DFT results

compound & space group & system & functional & remark & result \\
\hline
MgAg12Al6 & R-3 & - & r²SCAN & - & real part of the relative permittivity at 633 nm -16; imaginary part of the dielectric function at 633 nm 19 \\
hexagonal Sc4SbS3 & #194 & - & r²SCAN & metallic, and in good metals electrons carry most of the heat & bulk/shear modulus ratio 1.66; longitudinal sound velocity 6.33 km/s; transverse sound velocity 3.66 km/s; average sound velocity 4.06 km/s; Debye temperature 450 K; minimum lattice thermal conductivity κ_min 1.1 W/m-K \\
TlDySe2 & R-3m & - & r2SCAN+rVV10 & - & volume 28.4 Å^3/atom \\
BeGeP2 & I-42d & - & GGA-PBEsol & - & lowest Γ-point phonon frequency excluding acoustic modes (imaginary reported as negative) 131.8 cm^-1 \\
monoclinic ZrPtZn11 & #12 & - & r²SCAN & - & modulus of rigidity 57.5 GPa; elastic modulus 148 GPa; Poisson's ratio σ 0.29; theoretical density 8.70 g/cm^3; B 116 GPa; universal anisotropy 0.23 \\
tetragonal Ta3NbSe2 & #99 & - & r2SCAN+rVV10 & - & average Bader volume of Ta 16.7 Å3; average Bader volume of Nb 15.7 Å3; average Bader volume of Se 23.6 Å3 \\
Fr2CuCrSe4 & Fddd & - & r2SCAN+rVV10 & - & Cu 3d PDOS per atom integrated over occupied states 9.6; mean energy of the filled copper 3d states measured from the Fermi level -2.47 eV; Cr 3d PDOS per atom integrated over occupied states 4.9; mean energy of the filled chromium 3d states measured from the Fermi level -2.48 eV; Se 4p PDOS per atom integrated over occupied states 4.7; mean energy of the filled selenium 4p states measured from the Fermi level -2.44 eV \\
tetragonal Fe3CoAl4 & #123 & (001) facet, outermost layer Al, subsurface Fe, Al and Co & r²SCAN & - & work function 4.33 eV \\
monoclinic GdCrI6 & #5 & - & r2SCAN+U+rVV10 shifted to the HSE06 gap & - & RI (long-wavelength limit) 2.28; high-frequency dielectric constant 5.19; real part of the complex refractive index at 589 nm 2.83; zero-frequency electronic birefringence Δn(0) 0.064; Δn at 589 nm 0.190; optical absorption edge at 1 μm⁻¹ (direct transitions only) 2.08 eV \\
rhombohedral BaCu4Sb2 & #166 & - & r²SCAN & - & free-carrier plasma energy without interband screening 3.51 eV; minimum unscreened plasma energy over polarizations 2.97 eV; lowest bulk plasmon energy 12.15 eV; absorptance averaged over the solar spectrum in the opaque limit 55 %; daylight transmittance of a 10 nm film 27 %; hyperbolic window width 0.00 eV \\
Bi(0001) on Ti-ended Ti2SnC(0001) (211 MAX structure) & - & - & r2SCAN+rVV10 & - & ideal work of separation 1.83 J/m²; interfacial distance 2.43 Å \\
monoclinic C2H10N2O12S4Zn3 & #15 & - & r2SCAN+rVV10 & - & square root of the per-axis mean-square displacement (MSD) of N at 298 K 0.136 Å; square root of the per-axis mean-square displacement (MSD) of H at 298 K 0.195 Å; square root of the per-axis mean-square displacement (MSD) of Zn at 298 K 0.129 Å; square root of the per-axis mean-square displacement (MSD) of C at 298 K 0.128 Å; square root of the per-axis mean-square displacement (MSD) of S at 298 K 0.121 Å; square root of the per-axis mean-square displacement (MSD) of O at 298 K 0.146 Å \\
orthorhombic WRu2VC4 & #25 & - & HSE & - & density of electronic states g(E) within roughly 0.2 eV on either side of the Fermi level 0.120 states/eV per atom \\
monoclinic Sr3Ca5Mn8O24 & #6 & (101) facet & r²SCAN & may be polar & surface energy σ 1.35 J/m² \\
triclinic KHg & #2 & (010) facet & r²SCAN & - & surface energy σ 0.20 J/m² \\
orthorhombic Gd3Os & #62 & - & r²SCAN & - & mean atoms-in-molecules (AIM) charge on Gd 0.90 e; mean atoms-in-molecules (AIM) charge on Os -2.69 e \\
monoclinic Ba2FeAs2O6 & #12 & - & r2SCAN+U & - & effective DOS N_v (T = 300 K) 1.1e+21 cm^-3; energy separation to the next valence band of the same spin 1.05 eV; energy distance to the opposite-spin VBM 0.59 eV \\
tetragonal CaMnSb2 & #129 & (001) facet, outermost layer half a layer of Sb, subsurface Ca & r2SCAN+rVV10 & - & surface energy σ 0.94 J/m² \\
triclinic LiGeSe2 & #2 & N_Se, crystallographic site 2i, (x, y, z) = (0.29, 0.78, 0.4) & HSE & further charges may be stable & charge-state transition level (-1/0) referenced to the VBM 0.55 eV; charge-state transition level (-1/0) under the CBM 1.52 eV \\
CsAlP2O7 & P21/c & - & r²SCAN & - & ΔE_hull 0.0 meV/atom; crystal binding energy relative to isolated atoms 5.52 eV/atom; theoretical density 3.72 g/cm^3 \\
orthorhombic Cs3CoI5 & #62 & - & r2SCAN+U+rVV10 & - & formation energy per atom -1.33 eV/atom \\
rhombohedral Y2SiS & #166 & - & HSE & - & lowest Γ-point phonon frequency excluding acoustic modes (imaginary reported as negative) 132.4 cm^-1 \\
orthorhombic GeS2 & Fdd2 & (100) surface, ending in half a plane of Ge over S, from the bulk band edges & r2SCAN+rVV10 & - & surface ionization potential 6.77 eV \\
CaSc9ZrO15(BO3) & P63/m & - & r²SCAN & - & total magnetic moment per atom 0.00 μB/atom \\